Crystal & Symmetry & Functional & Remark & Net moment per formula unit [μB] \\
\hline
tetragonal Co$_2$Pt$_2$NiAl & P4mm & DFT-r2SCAN & doubtful; another spin order may be lower & 3.91 \\
tetragonal USbBi & P4/nmm & DFT (LDA) & - & 0.00 \\
monoclinic AgCuBr$_4$ & C2/c & r²SCAN+rVV10 & - & 0.00 \\
hexagonal Ho$_4$Ga$_2$AlSi$_2$ & P6$_3$/mmc & DFT-r2SCAN & 4f moments left out & 0.00 \\
Co5AuSn2 & Amm2 & WC & another spin order may be lower & 4.75 \\
Zr2AgCd & P4/mmm & DFT-r2SCAN & - & 0.00 \\
Sr15Ti16N32 & P4mm & DFT-PBEsol & - & 0.00 \\
SrEuAg₂Cu₂Ge₄ & C222 & rev-vdW-DF2+U & another spin order may be lower & 6.99 \\
triclinic TaNbMo$_2$O$_8$ & P$\bar{1}$ & DFT-PBE & another spin order may be lower & 5.89 \\
rhombohedral BaAc$_2$Ge$_2$O$_8$ & R$\bar{3}$m & DFT-r2SCAN & - & 0.00 \\
monoclinic TlGeI$_2$Cl & Cc & r²SCAN+rVV10 & - & 0.00 \\
MnRu4Pb3 & I4/mmm & WC & - & 0.00 \\
Pm8Al3N6 & P-3m1 & DFT-r2SCAN & 4f moments left out & 0.00 \\
tau-MnAl & P4/mmm & DFT-r2SCAN & - & 0.00 \\
rhombohedral Zn$_4$Be$_{12}$PoSe$_{15}$ & R3m & r²SCANh & - & 0.00 \\
Nb2VS4 & Cc & r²SCAN+rVV10 & - & 0.00 \\
monoclinic NaCuF$_4$ & P2$_1$ & r²SCAN+rVV10 & - & 0.00 \\
Ni2MnIn & Fm-3m & DFT-PBEsol & - & 4.27 \\
stannite-type Cu$_2$CdSiTe$_4$ & - & DFT-HSE06 & - & 0.00 \\
Zn3WN4 & Pmn21 & HSE06+D3 & - & 0.00 \\
tetragonal Tl$_3$Cu$_2$Cl$_4$F$_2$ & I4/mmm & DFT-r2SCAN & - & 0.00 \\
monoclinic Mg$_4$HfTi$_3$N$_8$ & C2/m & r²SCAN+rVV10 & - & 0.00 \\
orthorhombic KHg(CN)$_2$I & Cmcm & r²SCAN+rVV10 & - & 0.00 \\
tetragonal Sr$_2$Ni$_4$Cu$_2$P$_5$ & I4/mmm & DFT-PBE & - & 0.00 \\